1. tetragonal MgIn2Se4 [P-42m, No. 111]: r²SCAN unit cell volume 200.7 Å³, number of formula units Z 1, volume per atom 28.68 Å³
2. orthorhombic PtCu3 [Cmmm, No. 65]: OFR2 unit cell volume (8 atoms) 99.88 Å³
3. monoclinic TlPb2LaS4 [P2/m, No. 10]: r²SCAN+rVV10 unit cell volume (Z = 1) 216.3 Å³
4. orthorhombic Hf2ZrTiO8 [Pmmm, No. 47]: MACE-MPA-0+D3(BJ) (machine-learned potential) unit cell volume 146.5 Å³, number of formula units Z 1
5. hexagonal YAuIn [P-62m, No. 189]: r²SCAN unit cell volume 205.0 Å³, number of atoms in the cell 9
6. monoclinic InGa2AlO6 [C2/c, No. 15]: r²SCAN unit cell volume 440.0 Å³, number of atoms in the cell 40, volume per atom 11.00 Å³
7. monoclinic Mg2NbN3 [C2/c, No. 15]: HSE06 unit cell volume (24 atoms) 292.3 Å³
8. cubic Al4P3N [Pm-3m, No. 221]: PBEsol unit cell volume 114.0 Å³, number of atoms in the cell 8, volume per atom 14.25 Å³
9. monoclinic RbSnInBr4Cl2 [C2, No. 5]: r²SCAN unit cell volume (18 atoms) 671.2 Å³
10. hexagonal Pd2Ga [P-62m, No. 189]: PET-OMat-S (machine-learned potential) unit cell volume 135.9 Å³, number of formula units Z 3
11. trigonal BaSr2Sb2 [P-3m1, No. 164]: r²SCAN+rVV10 unit cell volume (5 atoms) 210.2 Å³, volume per atom 42.04 Å³
12. trigonal GaInN2 [P3m1, No. 156]: optB88-vdW unit cell volume (4 atoms) 56.27 Å³, volume per atom 14.07 Å³
13. monoclinic La2TiVO6 [P21/c, No. 14]: r²SCAN unit cell volume (20 atoms) 245.6 Å³, volume per atom 12.28 Å³
14. cubic In4Sb3As [P-43m, No. 215]: LDA unit cell volume (8 atoms) 257.7 Å³, volume per atom 32.21 Å³
15. rhombohedral RbYS2 [R-3m, No. 166]: PBE unit cell volume (hexagonal axes, 12 atoms) 331.4 Å³, volume per atom 27.62 Å³
16. chalcopyrite AgGaS2: PBEsol unit cell volume (Z = 4) 335.4 Å³
17. monoclinic Mn6Sn2CN [C2/m, No. 12]: HSE06 (remark: doubtful: it relaxed to a cell whose proportions differ from the given one's by over 8%) unit cell volume (20 atoms) 323.4 Å³
18. orthorhombic SiC [Imm2, No. 44]: r²SCAN unit cell volume (12 atoms) 130.6 Å³, volume per atom 10.89 Å³
19. cubic MgTiIrIn [F-43m, No. 216]: PBEsol unit cell volume 260.6 Å³, number of formula units Z 4, volume per atom 16.29 Å³
20. rhombohedral Pb2CSi [R3m, No. 160]: WC unit cell volume (hexagonal axes) 295.7 Å³, number of formula units Z 3
21. orthorhombic BaFe2Se3 [Pmc21, No. 26]: r²SCAN unit cell volume 610.3 Å³, number of formula units Z 4
22. orthorhombic HfTiSi [Ima2, No. 46]: HSE06 unit cell volume 204.5 Å³, number of atoms in the cell 12
23. hexagonal MoNiCu [P-6m2, No. 187]: LDA unit cell volume 35.65 Å³, number of atoms in the cell 3, volume per atom 11.88 Å³
24. monoclinic C8H10MnN4O6 [P21/c, No. 14]: r²SCAN+rVV10 unit cell volume 528.4 Å³, number of atoms in the cell 58, volume per atom 9.110 Å³